Q: What does r2SCAN, harmonic give for HfZr3O (space group Pm-3m)?
A: The ratio of the lowest phonon gap's upper edge to its lower (1 if there is no gap) by r2SCAN is 1.64, the zero-point energy by r2SCAN is 37.8 meV per atom and the vibrational entropy at 298 K by r2SCAN is 157.0 J/(mol K).

Q: What does r2SCAN+rVV10, harmonic give for trigonal In₂VTe₄ (space group P3̄m1)?
A: The ratio of the lowest phonon gap's upper edge to its lower (1 if there is no gap) by r2SCAN is 1.1, the zero-point energy by r2SCAN is 22.2 meV per atom and the vibrational entropy at 298 K by r2SCAN is 301.0 J/(mol K).

Q: What does r2SCAN, harmonic give for tetragonal WSi (space group P4/nmm)?
A: The ratio of the lowest phonon gap's upper edge to its lower (1 if there is no gap) by r2SCAN is 1.3, the zero-point energy by r2SCAN is 46.3 meV per atom and the vibrational entropy at 298 K by r2SCAN is 48.8 J/(mol K).

Task: estimate the r2SCAN, harmonic result for monoclinic ZrO₂ (space group C2/m).
Answer: ratio of the lowest phonon gap's upper edge to its lower (1 if there is no gap) by r2SCAN 1, zero-point energy by r2SCAN 66.8 meV per atom and vibrational entropy at 298 K by r2SCAN 57.9 J/(mol K)
As measured, ZrO2 (baddeleyite, P21/c) has a standard entropy of 12.12 cal/(mol K) (298.15 K).

Task: estimate the r2SCAN+rVV10, harmonic result for cubic ordered BaHf₀.₅Ti₀.₅O₃ (space group Fm3̄m).
Answer: ratio of the lowest phonon gap's upper edge to its lower (1 if there is no gap) by r2SCAN 1.34, zero-point energy by r2SCAN 56.0 meV per atom and vibrational entropy at 298 K by r2SCAN 114.5 J/(mol K)

Q: What does r2SCAN+rVV10, harmonic give for tetragonal Ga₄GeSb₂Te (space group I4̄2m)?
A: The ratio of the lowest phonon gap's upper edge to its lower (1 if there is no gap) by r2SCAN is 1.07, the zero-point energy by r2SCAN is 27.9 meV per atom and the vibrational entropy at 298 K by r2SCAN is 300.0 J/(mol K).

Task: estimate the r2SCAN+rVV10, harmonic result for orthorhombic La₂CuSbSe₄S (space group Pnma).
Answer: ratio of the lowest phonon gap's upper edge to its lower (1 if there is no gap) by r2SCAN 1.07, zero-point energy by r2SCAN 23.3 meV per atom and vibrational entropy at 298 K by r2SCAN 376.2 J/(mol K)

Task: estimate the r2SCAN, harmonic result for Lu2(CN2)3 (space group R-3c).
Answer: ratio of the lowest phonon gap's upper edge to its lower (1 if there is no gap) by r2SCAN 1.11, zero-point energy by r2SCAN 108.0 meV per atom and vibrational entropy at 298 K by r2SCAN 208 J/(mol K)

Q: What does r2SCAN, harmonic give for monoclinic BaMo₂O₄(PO₄)₂ (space group P2₁/c) (element: Ba)?
A: The ratio of the lowest phonon gap's upper edge to its lower (1 if there is no gap) by r2SCAN is 1.08, the zero-point energy by r2SCAN is 85.9 meV per atom, the vibrational entropy at 298 K by r2SCAN is 309 J/(mol K), the mean frequency of Ba's vibrations by r2SCAN is 85 cm⁻¹, the mean force constant of Ba by r2SCAN is 76 N/m and the root-mean-square displacement of Ba along one axis at 0 K by r2SCAN is 0.0416 Å.

Task: estimate the r2SCAN, harmonic result for MgNb6O16 (space group P1).
Answer: ratio of the lowest phonon gap's upper edge to its lower (1 if there is no gap) by r2SCAN 1.05, zero-point energy by r2SCAN 71.8 meV per atom and vibrational entropy at 298 K by r2SCAN 409 J/(mol K)

Q: What does r2SCAN, harmonic give for rhombohedral SrTi(BO₃)₂ (space group R3̄)?
A: The ratio of the lowest phonon gap's upper edge to its lower (1 if there is no gap) by r2SCAN is 1.17, the zero-point energy by r2SCAN is 96.1 meV per atom and the vibrational entropy at 298 K by r2SCAN is 161 J/(mol K).

Q: What does r2SCAN+rVV10, harmonic give for rhombohedral MgCN₂ (space group R3̄m)?
A: The ratio of the lowest phonon gap's upper edge to its lower (1 if there is no gap) by r2SCAN is 1.24, the zero-point energy by r2SCAN is 111.7 meV per atom and the vibrational entropy at 298 K by r2SCAN is 55.6 J/(mol K).